Calculated properties

When VTiCrO6 (#102) is calculated with r²SCAN + spin-orbit coupling, the magnetocrystalline anisotropy coefficient is -0.034 MJ/m³, the magnetocrystalline anisotropy (MCA) is -0.019 meV per magnetic atom and the total spin magnetisation (μ₀M_spin) is 0.39 T.

When Fe3CrW2 (#166) is calculated with r²SCAN + spin-orbit coupling, the magnetocrystalline anisotropy coefficient is -8.80 MJ/m³ and the magnetocrystalline anisotropy (MCA) is -1.4 meV per magnetic atom.